Calculated properties

When Sc3Zr5Co4Si8 (Pmm2, #25) is calculated with r²SCAN, the volume of the unit cell (Z = 1) is 316.8 Å³ and the volume per atom is 15.84 Å³. When NaSr2 (C2/m, #12) is calculated with r²SCAN, the volume of the unit cell is 602.4 Å³, the number of atoms in the cell is 12 and the volume per atom is 50.20 Å³. We ran r²SCAN on Cs3KBeBi2 (R3m) and found that its volume of the unit cell (hexagonal axes, 21 atoms) is 1061 Å³ and its volume per atom is 50.54 Å³. When Al3PAs2 (Imm2, #44) is calculated with GGA-PBEsol, the volume of the unit cell (Z = 2) is 264.7 Å³. We ran r²SCAN on LiAl (lithium aluminide) (Pm-3m, #221) and found that its volume of the unit cell is 30.56 Å³ and its number of formula units Z is 1. When NbCoSi (R-3m, #166) is calculated with SevenNet-l3i5 (machine-learned potential), the volume of the unit cell (hexagonal axes, Z = 6) is 275.3 Å³. We ran r²SCAN on Cu3In (Pm-3m, #221) and found that its volume of the unit cell is 55.45 Å³ and its number of atoms in the cell is 4. When AuTe2I (Pmma, #51) is calculated with GGA-PBEsol, the volume of the unit cell is 239.0 Å³, the number of formula units Z is 2 and the volume per atom is 29.87 Å³. When ScZr2Sb (P42/mmc) is calculated with r2SCAN+rVV10, the volume of the unit cell is 175.8 Å³ and the number of formula units Z is 2. When Rh2Sb (Fm-3m, #225) is calculated with vdW-DF-cx, the volume of the unit cell (Z = 4) is 219.7 Å³ and the volume per atom is 18.31 Å³. When MgSnO3 (magnesium metastannate) (Amm2, #38) is calculated with MACE-MPA-0 (machine-learned potential), the volume of the unit cell (Z = 2) is 174.2 Å³. When CuCd2GaTe4 (Pmn21, #31) is calculated with r2SCAN+rVV10, the volume of the unit cell is 489.9 Å³, the number of atoms in the cell is 16 and the volume per atom is 30.62 Å³.